Computed values

Q: What does DFT-HSE06 give for BeVF4 (Cmcm)?
A: The calculated band gap is 4.68 eV.